First-principles data

Q: What does r2SCAN+U give for Mn<sub>3</sub>Sn<sub>2</sub>V(PO<sub>4</sub>)<sub>6</sub> (R3)?
A: The conventional cell volume (hexagonal axes) is 1365 Å³ and the number of atoms in the cell is 108.

Task: estimate the PBEsol result for Ta2NbWC4 (P4mm).
Answer: cell volume 86.17 Å³ and number of formula units Z 1

Q: What does r²SCAN give for AlGa<sub>5</sub>NP<sub>2</sub>As<sub>3</sub> (Cm)?
A: The unit cell volume (Z = 2) is 468.7 Å³ and the volume per atom is 19.53 Å³.

Q: What does r²SCAN give for TiN (titanium nitride)?
A: The cell volume is 76.19 Å³, the number of formula units Z is 4 and the volume per atom is 9.524 Å³.

Q: What does PBEsol give for In<sub>3</sub>Ga<sub>4</sub>Sb<sub>4</sub>As<sub>3</sub> (R3m)?
A: The unit cell volume (hexagonal axes) is 1198 Å³, the number of formula units Z is 3 and the volume per atom is 28.52 Å³.

Q: What does PET-OMat-S (machine-learned potential) give for Y3ZrAs4 (Cmmm)?
A: The unit cell volume is 374.8 Å³, the number of formula units Z is 2 and the volume per atom is 23.42 Å³.

Q: What does r²SCAN give for GeSi<sub>5</sub> (P-3m1)?
A: The unit cell volume is 246.3 Å³, the number of atoms in the cell is 12 and the volume per atom is 20.52 Å³.

Q: What does r2SCANh give for Y<sub>3</sub>IrO<sub>6</sub> (R-3)?
A: The unit cell volume (hexagonal axes) is 816.0 Å³, the number of formula units Z is 6 and the volume per atom is 13.60 Å³.

Q: What does r²SCAN give for Mn<sub>2</sub>VGa (Fm-3m)?
A: The cell volume V (16 atoms) is 222.6 Å³.

Q: What does PET-MAD-S 1.6+D3(BJ) (machine-learned potential) give for HfGeSi<sub>2</sub>O<sub>8</sub> (Imm2)?
A: The conventional cell volume (24 atoms) is 223.7 Å³.

Task: estimate the PBEsol result for Sr3SeO6 (R-3).
Answer: volume of the unit cell (hexagonal axes, Z = 3) 410.5 Å³

Q: What does r2SCAN+rVV10 give for CuPS (P3<sub>1</sub>)?
A: The cell volume (18 atoms) is 305.8 Å³ and the volume per atom is 16.99 Å³.

Q: What does PET-MAD-S 1.6 (machine-learned potential) give for SnSi<sub>2</sub> (P3m1)?
A: The cell volume is 148.7 Å³ and the number of atoms in the cell is 6.

Q: What does r2SCAN+rVV10 give for Rb2CaCuCl5 (Cmc21)?
A: The unit cell volume is 983.9 Å³, the number of formula units Z is 4 and the volume per atom is 27.33 Å³.

Q: What does r²SCAN give for NiSi (nickel monosilicide) (P6/mmm)?
A: The cell volume is 75.78 Å³, the number of atoms in the cell is 6 and the volume per atom is 12.63 Å³.

Task: estimate the r²SCAN result for Pr<sub>2</sub>CuO<sub>4</sub> (praseodymium cuprate) (Cmce).
Answer: volume of the conventional unit cell (28 atoms) 372.1 Å³